First-principles data

r²SCAN gives La2Pd3Sn4Ge (No. 115) a width of the energy range where the principal components of Re ε differ in sign of 0.00 eV and an average interband ε₂ between 800 and 2500 nm of 35.
r²SCAN gives La2Cu2Al (Immm) a width of the energy range where the principal components of Re ε differ in sign of 0.00 eV and an average interband ε₂ between 800 and 2500 nm of 45.
r²SCAN predicts that Pt2ZnIn (P4/mmm) has a width of the energy range where the principal components of Re ε differ in sign of 0.00 eV and an average interband ε₂ between 800 and 2500 nm of 23.
r²SCAN predicts that Hf6CoPt2 (Amm2) has a width of the energy range where the principal components of Re ε differ in sign of 0.00 eV and an average interband ε₂ between 800 and 2500 nm of 50.
r²SCAN gives Li6Tl3In (No. 11) a width of the energy range where the principal components of Re ε differ in sign of 0.00 eV and an average interband ε₂ between 800 and 2500 nm of 58.
r²SCAN predicts that Ta3Nb4Au (No. 47) has a width of the energy range where the principal components of Re ε differ in sign of 0.00 eV and an average interband ε₂ between 800 and 2500 nm of 63.
r2SCAN+rVV10 gives InSb-IV (Cmcm) a width of the energy range where the principal components of Re ε differ in sign of 0.00 eV and an average interband ε₂ between 800 and 2500 nm of 36.
r²SCAN predicts that Pt2CuAl (P4/mmm) has a width of the energy range where the principal components of Re ε differ in sign of 0.00 eV and an average interband ε₂ between 800 and 2500 nm of 41.
r²SCAN gives Ag7In2Sn2 (No. 12) a width of the energy range where the principal components of Re ε differ in sign of 0.00 eV and an average interband ε₂ between 800 and 2500 nm of 58.
r²SCAN predicts that YGa5 (No. 65) has a width of the energy range where the principal components of Re ε differ in sign of 0.00 eV and an average interband ε₂ between 800 and 2500 nm of 76.
r2SCAN+rVV10 predicts that Ag5SiTe6 (No. 12) has a width of the energy range where the principal components of Re ε differ in sign of 0.00 eV and an average interband ε₂ between 800 and 2500 nm of 40.
r²SCAN predicts that ScMgCu4Sn2 (No. 123) has a width of the energy range where the principal components of Re ε differ in sign of 0.00 eV and an average interband ε₂ between 800 and 2500 nm of 30.
r²SCAN predicts that Y3Mg2Zn2 (C2/m) has a width of the energy range where the principal components of Re ε differ in sign of 0.00 eV and an average interband ε₂ between 800 and 2500 nm of 28.
r²SCAN gives YMgRu (No. 189) a width of the energy range where the principal components of Re ε differ in sign of 0.00 eV and an average interband ε₂ between 800 and 2500 nm of 49.
r²SCAN predicts that La3PtZn3 (No. 44) has a width of the energy range where the principal components of Re ε differ in sign of 0.00 eV and an average interband ε₂ between 800 and 2500 nm of 48.
r²SCAN gives ZnGa12Al6 (No. 148) a width of the energy range where the principal components of Re ε differ in sign of 0.00 eV and an average interband ε₂ between 800 and 2500 nm of 137.
r²SCAN gives Ca2Au4Al3Sn (No. 115) a width of the energy range where the principal components of Re ε differ in sign of 0.00 eV and an average interband ε₂ between 800 and 2500 nm of 42.
r²SCAN gives La4Ga2Si5 (No. 10) a width of the energy range where the principal components of Re ε differ in sign of 0.00 eV and an average interband ε₂ between 800 and 2500 nm of 32.
r2SCAN+rVV10 predicts that La3AuN (P4/mbm) has a width of the energy range where the principal components of Re ε differ in sign of 0.00 eV and an average interband ε₂ between 800 and 2500 nm of 31.
r²SCAN gives YGaSi (No. 74) a width of the energy range where the principal components of Re ε differ in sign of 0.00 eV and an average interband ε₂ between 800 and 2500 nm of 40.
r²SCAN predicts that Pd12GaSb3 (No. 123) has a width of the energy range where the principal components of Re ε differ in sign of 0.00 eV and an average interband ε₂ between 800 and 2500 nm of 34.
r²SCAN predicts that Sc2MgAu4Ga (No. 166) has a width of the energy range where the principal components of Re ε differ in sign of 0.00 eV and an average interband ε₂ between 800 and 2500 nm of 46.
r²SCAN gives Ca2Rh2ZnSn3 (No. 8) a width of the energy range where the principal components of Re ε differ in sign of 0.00 eV and an average interband ε₂ between 800 and 2500 nm of 29.
r²SCAN predicts that Ca4Cu (No. 12) has a width of the energy range where the principal components of Re ε differ in sign of 0.00 eV and an average interband ε₂ between 800 and 2500 nm of 30.
r²SCAN gives ScMg6Zn6 (No. 71) a width of the energy range where the principal components of Re ε differ in sign of 0.00 eV and an average interband ε₂ between 800 and 2500 nm of 61.
r²SCAN predicts that Sr2NiPdGa4 (No. 38) has a width of the energy range where the principal components of Re ε differ in sign of 0.00 eV and an average interband ε₂ between 800 and 2500 nm of 39.
r²SCAN gives Pa3Hg (P4/mmm) a width of the energy range where the principal components of Re ε differ in sign of 0.00 eV and an average interband ε₂ between 800 and 2500 nm of 66.
r²SCAN predicts that Mg2MoRh3 (P4/mmm) has a width of the energy range where the principal components of Re ε differ in sign of 0.00 eV and an average interband ε₂ between 800 and 2500 nm of 35.
r²SCAN gives LaRhAuAl2 (No. 129) a width of the energy range where the principal components of Re ε differ in sign of 0.00 eV and an average interband ε₂ between 800 and 2500 nm of 40.
r²SCAN predicts that SrRhSb (No. 62) has a width of the energy range where the principal components of Re ε differ in sign of 0.00 eV and an average interband ε₂ between 800 and 2500 nm of 28.
r²SCAN gives Cu6AgZn12 (R-3) a width of the energy range where the principal components of Re ε differ in sign of 0.00 eV and an average interband ε₂ between 800 and 2500 nm of 12.
r²SCAN gives Y2CuZn (No. 123) a width of the energy range where the principal components of Re ε differ in sign of 0.00 eV and an average interband ε₂ between 800 and 2500 nm of 29.